r2SCAN+rVV10 gives SrCaCu4O6 (space group P21/m) a cell volume V of 305.7 Å³ and a number of atoms in the cell of 24. r2SCAN predicts that Hf2CS MAX phase (space group P63/mmc, #194) has a unit cell volume of 118.8 Å³ and a number of atoms in the cell of 8. r2SCAN+U predicts that Cs2UCl2F4 (space group C2/m, #12) has a cell volume V of 490.5 Å³ and a number of formula units Z of 2. r2SCAN gives CuZn3 (space group P3m1, #156) a cell volume V of 211.5 Å³ and a number of atoms in the cell of 16.